We ran r2SCAN on the (101) face of Ba$_2$SrRuO$_6$ (I4/m, no. 87) (outermost layer a half layer of Sr, subsurface O) and found that its surface energy is 1.0 J m⁻².
We ran r2SCAN+rVV10 on Ca$_6$N$_2$Te$_3$ (I4/mmm, no. 139) and found that its electron effective mass m* is 0.75 mₑ.
We ran r2SCAN+rVV10 on Na$_3$As(10$\bar{1}$1) (P6$_3$/mmc) on CuGaS$_2$(103) (I$\bar{4}$2d) and found that its work of interfacial separation is 1.22 J m⁻², its closest atomic contact across the interface is 2.42 angstrom and its potential step due to the interface dipole is -2.81 eV.
We ran r2SCAN+rVV10 on Rb$_2$BaInAs$_2$ (Pmc2$_1$, no. 26) and found that its Fermi-level density of states is 0.23 per eV per atom.
We ran r2SCAN+rVV10 on the (001) face of CsCuUSe$_3$ (Cmcm, no. 63) (outermost layer a half layer of CsCuSe, subsurface Se) and found that its direction-averaged surface stress (tensile positive) is 0.0 N/m.
When ordered Mg$_{0.5}$Hg$_{0.5}$S (Cm, no. 8) is calculated with r2SCAN shifted to the HSE06 gap, the calculated absorption edge offset above E$_g$ is 0.08 eV, the E$_{onset}$ (direct absorption, α = 10/μm) is 2.97 eV, the direct contribution to the absorption coefficient at 589 nm is 0.93 per μm and the η$_{max}$ of an ideal 0.5 μm thick solar cell (direct transitions only) is 19.7 %.
When Na$_2$UO$_3$ (C2/m, no. 12) is calculated with MACE-MPA-0+D3(BJ) (machine-learned potential), the lowest zone-centre optic mode frequency (negative when imaginary) is 89.19 cm-1.
When Mg8Ga3 (P-1) is calculated with r2SCAN, the calculated bandgap is 0.0 eV.
When Sm$_2$Ru$_3$Ga$_5$ (Ibam, no. 72) is calculated with r2SCAN (remark: 4f moments left out; the magnetic order is undecided), the magnetic moment per atom is 0.0 μB per atom.
When FeNi$_9$In$_2$ (P4/mmm, no. 123) is calculated with r2SCAN, the closest Fe–Ni contact distance is 2.46 angstrom, the first-neighbor distance r(Ni–Ni) is 2.46 angstrom and the closest Ni–In contact distance is 2.58 angstrom.
When the Ba$_4$Ta$_2$O$_9$(10$\bar{1}$0) (P6$_3$/m)/ScN(100) (Fm$\bar{3}$m) heterointerface is calculated with r2SCAN+rVV10 with HSE06 band edges, the ΔE$_v$ (Ba$_4$Ta$_2$O$_9$ relative to ScN) is -2.15 eV and the ΔE$_c$ (Ba$_4$Ta$_2$O$_9$ relative to ScN) is 2.53 eV.
We ran r2SCAN+U+rVV10 on Cs3Cr2Br9 (P63/mmc) and found that its magnetic moment per atom is 0.0 μB per atom.
When Au$_2$AsPO$_8$ (C2, no. 5) is calculated with vdW-DF2 (remark: doubtful: it relaxed to a cell whose proportions differ from the given one's by over 8%), the enthalpy of formation is -1.1 eV per atom.
When Sr2Cu3O4Br2 (I4/mmm) is calculated with PBEsol+U, the static dielectric constant ε$_0$ is 10.
We ran r2SCAN on MnNi6Rh5 (Immm) and found that its Mn 3d projected DOS at the Fermi level (states/eV per Mn atom) is 0.35, its Ni 3d projected DOS at the Fermi level (states/eV per Ni atom) is 0.73 and its Rh 4d projected DOS at the Fermi level (states/eV per Rh atom) is 0.91.
When CsCo2SbBr8 (R-3) is calculated with r2SCAN+U+rVV10 shifted to the HSE06 gap, the ordinary refractive index at 589 nm is 2.17 and the c-axis refractive index at 589 nm is 2.20.
We ran r2SCAN+U on NiSbAsO$_6$ (P$\bar{3}$1c, no. 163) and found that its E$_{hull}$ is 63 meV per atom, its calculated density is 6.13 g/cm3 and its formation energy E$_f$ calculated with spin–orbit coupling (SOC) is -1.449 eV per atom.
We ran r2SCAN on TiPd$_2$Cu$_2$ (C2/m, no. 12) and found that its unscreened Drude plasma energy is 4.35 eV, its smallest eigenvalue of the unscreened plasma frequency tensor is 3.81 eV, its lowest volume plasmon energy E$_p$ is 10.15 eV, its absorptance averaged over the solar spectrum in the opaque limit is 42 %, its VLT (10 nm film) is 17 % and its hyperbolic window width is 0.00 eV.
When BeO(11$\bar{2}$0) (P6$_3$mc) on GaSb(110) (F$\bar{4}$3m) is calculated with r2SCAN+rVV10, the work of interfacial separation is 0.207 J m⁻², the closest atomic contact across the interface is 3.10 angstrom and the potential step due to the interface dipole is 0.0315 eV.
We ran r2SCAN+rVV10 on C2/m TaSb2(10-1) on P63/mmc Ta3AlC2(0001) and found that its work of interfacial separation is 2.68 J m⁻², its closest atomic contact across the interface is 2.69 angstrom and its junction contact potential is -0.20 eV.
When RbCr$_5$S$_8$ (C2/m, no. 12) ((001) in-plane biaxial strain of +1.5%) is calculated with PBEsol, the magnetic moment per atom is 1.1 μB per atom.
When Ca$_3$Zn$_4$ (Immm, no. 71) is calculated with r2SCAN (remark: metallic, and in good metals electrons carry most of the heat), the Pugh's ratio B/G is 2.73, the longitudinal sound velocity is 3.83 km/s, the v$_t$ is 1.90 km/s, the average sound speed v$_{avg}$ is 2.13 km/s, the Debye temperature is 219 K and the minimal lattice thermal conductivity (k$_{min}$) is 0.51 W/(m·K).
We ran r2SCAN+rVV10 on Ba$_2$CuAg (R3m, no. 160) and found that its average Bader volume per Ba atom is 47.6 Å³, its average Bader volume per Cu atom is 25.5 Å³ and its average Bader volume per Ag atom is 30.9 Å³.
We ran r2SCAN+SOC on a neutral Pt-on-Al antisite in CaPtAl (Pbcm) (24-atom cell, from the pure elements) and found that its ΔE$_f$ is 0.4 eV.
We ran r2SCAN with HSE06 band edges on Co replacing Ge (Co$_{\mathrm{Ge}}$) in CdGeAsP (I2$_1$2$_1$2$_1$, no. 24) and found that its (0/+) defect level above the top of the valence band is 0.25 eV, its (0/+) defect level below the bottom of the conduction band is 0.80 eV, its (−/0) defect level above the top of the valence band is 0.66 eV, its (−/0) defect level below the bottom of the conduction band is 0.39 eV, its (2−/−) defect level above the top of the valence band is 0.71 eV and its (2−/−) defect level below the bottom of the conduction band is 0.34 eV.
We ran r2SCAN on Li$_7$Au$_2$ (P$\bar{3}$1m, no. 162) and found that its lattice constant a is 5.076 angstrom, its c-axis length is 6.815 angstrom, its calculated density is 4.833 g/cm3 and its average nearest-neighbor distance is 2.695 angstrom.
When PuCuPO (P4/nmm, no. 129) is calculated with r2SCAN, the magnetic moment per atom is 1.1 μB per atom.
When C$_{13}$H$_{12}$MnN$_8$ (P$\bar{1}$, no. 2) is calculated with r2SCAN+rVV10, the Pugh's ratio B/G is 2.87, the longitudinal sound velocity is 3.24 km/s, the v$_t$ is 1.58 km/s, the average sound speed v$_{avg}$ is 1.78 km/s, the Debye temperature is 246 K and the minimal lattice thermal conductivity (k$_{min}$) is 0.77 W/(m·K).
When CsMnThS$_3$ (Cmcm, no. 63) is calculated with r2SCAN+rVV10, the closest Mn–S contact distance is 2.38 angstrom, the closest Th–S contact distance is 2.79 angstrom and the closest Cs–S contact distance is 3.50 angstrom.
When K$_3$ScCr$_2$S$_6$ (C2/m, no. 12) is calculated with r2SCAN, the E$_{hull}$ is 19 meV per atom, the cohesive energy per atom is 4.11 eV per atom and the calculated density is 2.98 g/cm3.
When BaWS4 (I41/a) is calculated with PET-MAD-S 1.6 (machine-learned potential), the lowest zone-centre optic mode frequency (negative when imaginary) is 27.76 cm-1.
We ran r2SCAN on VO(SeO4) (C2/c) and found that its volume per atom is 12 Å^3/atom.